Calculated properties

Crystal & Method & Vertex-corrected QSGW band gap [eV] & E$_{g}$^dir (QSGW + vertex) [eV] & measured \\
\hline
B1 CaO & QSGW with the vertex & 7.36 & 7.78 & band gap 7.03 eV, smallest direct gap 6.88 eV (NaCl type, single crystal, 2 K, direct gap at X point) \\